Simulation summary

[HSEsol] orthorhombic La5AuSn2 (Pbam, no. 55), point defect Ge_Sn, site fraction 1/8: density of states within about 0.4 eV of the Fermi level = 0.665 states/eV per atom
[r²SCAN] tetragonal Ti2FePt2CuAl2 (P-4m2, no. 115), point defect Ni_Cu, site fraction 1/4: density of states within about 0.4 eV of the Fermi level = 0.492 states/eV per atom, spin polarisation near the Fermi level = 14.03 %, net spin moment of the cell = 6.522 μB, largest spin moment on one atom = 2.099 μB
[optB86b-vdW] hexagonal Pt2Sn3 (P6_3/mmc, no. 194), point defect Sc_Sn (10-fold site), doped with 4.17% scandium: density of states within about 0.4 eV of the Fermi level = 0.338 states/eV per atom
[HSE06] cubic CaAgCu4 (F-43m, no. 216): density of states within about 0.4 eV of the Fermi level = 0.319 states/eV per atom
[PBEsol] orthorhombic Au2Cu (Cmmm, no. 65): density of states within about 0.4 eV of the Fermi level = 0.274 states/eV per atom, energy relative to the I4/mmm order = 17.62 meV/atom
[PBEsol] Mn2Fe2Co (I4/mmm), V substituting for Mn, 1 in 10 (remark: doubtful): density of states within about 0.4 eV of the Fermi level = 1.176 states/eV per atom, spin polarisation near the Fermi level = 17.43 %, net spin moment of the cell = 41.92 μB, largest spin moment on one atom = 2.552 μB
[rMGGAC] 4Hb-TaS2: density of states within about 0.4 eV of the Fermi level = 0.513 states/eV per atom
[PBEsol] SrCuSi3 (I4mm), In substituting for Si (5-fold site), 1 in 27: density of states within about 0.4 eV of the Fermi level = 0.227 states/eV per atom
[MS-PBEl] tetragonal Cr2IrRh (P4/mmm, no. 123): density of states within about 0.4 eV of the Fermi level = 0.925 states/eV per atom
[r²SCAN] triclinic TaVS5 (P-1, no. 2): density of states within about 0.4 eV of the Fermi level = 0.468 states/eV per atom
[SCAN] trigonal W5AlN6 (P3m1, no. 156): density of states within about 0.4 eV of the Fermi level = 0.536 states/eV per atom
[r2SCAN+SOC] tetragonal Ta2Ru3In (P4/mmm, no. 123), point defect In_Ru (q = 0) (next to 6 Ru and 8 Ta), 24-site supercell: density of states within about 0.4 eV of the Fermi level = 0.740 states/eV per atom